Calculated properties

Ag2MgGeS4 [Pmn21]
functional: DFT-r2SCAN
stiffness matrix element C11: 77.8 GPa
stiffness matrix element C12: 46.2 GPa
stiffness matrix element C13: 37.8 GPa
stiffness matrix element C22: 83.2 GPa
stiffness matrix element C23: 48.7 GPa
stiffness matrix element C33: 99.5 GPa

NbMnFeCo [F-43m, No. 216]
functional: DFT-r2SCAN
average volume per atom: 13.0 Å^3/atom

Zn₂BeO₃ [Imm2, No. 44], absolute temperature 600 K
functional: DFT-r2SCAN
cubic anharmonic force as a percentage of the harmonic force at classical thermal displacements: 25
percentage contribution of four-phonon processes to the scattering of heat-carrying phonons: 12
100 × κC/(κP + κC): 4

AuIn₂Te [R-3m, No. 166]
functional: r²SCAN+rVV10
average volume of gold atoms by Bader partitioning: 27.2 Å³
average volume of indium atoms by Bader partitioning: 20.6 Å³
average volume of tellurium atoms by Bader partitioning: 34.7 Å³

Zr₅Zn₃ [P4/mmm, No. 123]
functional: DFT-r2SCAN
shortest Zr–Zn distance: 2.88 Å

Ca₃Mo₂O₇ [Cc, No. 9], absolute temperature 600 K
functional: r²SCAN+U
lattice heat conductivity: 2.9 W/mK
isotopically pure lattice thermal conductivity: 2.9 W/mK
phonon thermal conductivity for a grain size of 100 nm: 2.4 W/mK
lattice thermal diffusivity: 0.93 mm²/s
CV: 3.06 MJ/(m³ K)
Cv-weighted anharmonic phonon linewidth as % of frequency: 4.2

Sr₂Cu₄Ga₃Sn [P-4m2, No. 115], neutral copper monovacancy (site 1 of 3), cell size N_atoms = 30
functional: DFT-r2SCAN
density of states N(E) averaged over approximately EF ± 0.4 eV: 0.420 states/eV per atom

ZrMo₂O₈ [C2/m, No. 12], hydrogen at an interstitial site
functional: DD-RSH-CAM
remark: further charges may be stable
zero-phonon line for hole capture in charge state 0: 4.31 eV
Franck–Condon relaxation energy on hole trapping by the 0 charge state: 1.32 eV
average vibrational quantum for hole capture by a center of charge 0: 96 meV
lower bound on the electron–phonon coupling strength (Huang–Rhys S) for hole capture at defect charge 0: 13.7
ΔEb (classical, nonradiative hole capture, q = 0): 1.71 eV
PL band maximum ħω_max for radiative capture of a VBM hole in charge state 0: 3.00 eV